First-principles data

Calculations on SrCa3Ag (space group Cm) with r2SCAN meta-GGA yield an energy above hull of 22 meV/atom, a cohesive energy of 2.30 eV/atom and a density of 2.74 g/cm³. Calculations on CaSn2O5 (space group No. 63) with HSE06 hybrid DFT yield a calculated band gap of 3.24 eV. With r²SCAN+rVV10, we obtain for C7H16N2O9 (space group No. 18) a calculated band gap of 3.79 eV. With r²SCAN+rVV10, we obtain for La6Ge2SiSe3 (space group C2/m) a mean Bader basin volume (La) of 23.8 Å³, a mean Bader basin volume (Ge) of 36.4 Å³, a mean Bader basin volume (Si) of 36.3 Å³ and a mean Bader basin volume (Se) of 34.9 Å³. Calculations on NaPuO(AsO4) (space group No. 15) with r²SCAN+U yield an other spins edge below the valence band top of 1.36 eV and an other spins edge above the conduction band bottom of 1.45 eV. With r²SCAN+U+rVV10, we obtain for Cs2SrVCl6 (space group No. 225) a nearest neighbours (V–Cl) of 2.49 Å, a nearest neighbours (Sr–Cl) of 2.81 Å and a nearest neighbours (Cs–Cl) of 3.75 Å. Calculations on Ag3BiCl7 (space group No. 8) with r²SCAN+rVV10 shifted to the HSE06 gap yield a calculated onset above band gap of 0.00 eV, an onset of direct absorption at 10 per μm of 1.04 eV, a direct absorption at 589 nm of 2.5 per μm and an efficiency of an ideal solar cell 0.5 μm thick by direct absorption of 28.5 %. With r²SCAN+U shifted to the HSE06 gap, we obtain for Rb2LiCeI6 (space group Fm-3m) an onset of direct absorption at 10 per μm of 5.83 eV, a direct absorption at 589 nm of 0.00 per μm and an efficiency of an ideal solar cell 0.5 μm thick by direct absorption of 0.0 %. Calculations on TaV2O6 (space group P1) with r²SCAN+U yield an elastic constant (C44) of 98.8 GPa, an elastic constant (C55) of 84.8 GPa, an elastic constant (C66) of 48.1 GPa, an elastic constant (C14) of 14.5 GPa, an elastic constant (C15) of 20.3 GPa and an elastic constant (C16) of -0.6 GPa. Calculations on Rb2KMoO4 (space group No. 5) with r²SCAN+U yield a formation energy of -1.94 eV/atom. With r2SCAN meta-GGA, we obtain for IrInSn2 (space group No. 63) a field gradient Vzz (In) of 23.3 ×10²¹ V/m², a field gradient's asymmetry (In) of 0.60, a quadrupole coupling size (In) of 436 MHz, a highest NQR line (In) of 70.4 MHz, a field gradient Vzz (Sn) of 8.79 ×10²¹ V/m² and a field gradient's asymmetry (Sn) of 0.00. With r2SCAN meta-GGA, we obtain for Na5SrNbP4 (space group Cc) a formation energy of -0.77 eV/atom. Calculations on ordered ZnSiAs1.5P0.5 (space group No. 5) with r2SCAN meta-GGA (remark: signs depend on the cell's orientation) yield an electrons' part of the Pockels coefficient (r61) of -2.22 pm/V, an electrons' part of the Pockels coefficient (r12) of -2.19 pm/V, an electrons' part of the Pockels coefficient (r43) of 2.06 pm/V, an electrons' part of the Pockels coefficient (r32) of 2.05 pm/V, an electrons' part of the Pockels coefficient (r41) of 1.74 pm/V and an electrons' part of the Pockels coefficient (r63) of 1.70 pm/V. Calculations on L12 FePd3 (space group No. 221) with OFR2 yield a lattice constant a of 3.836 Å. Experimentally, it has a = 3.853 Å (AuCu3 type, partially ordered, 9% Pd on Fe sites, X-ray powder diffraction). With HSE06 hybrid DFT, we obtain for CaAl2Si2-type BaMg2As2 (space group No. 164) a calculated least direct gap of 2.16 eV. Calculations on the Ba2As2S5 (100) surface (space group No. 29) (terminated by S (out of AsS) over As (out of AsS), S, S, Ba2S, As2S, S, Ba2S, S, S, AsS, AsS, S, S, Ba2S, S, As2S, Ba2S, S, S, AsS, AsS and S) with r²SCAN+rVV10 yield an outer atoms move out from slab middle (S) of -0.07 Å.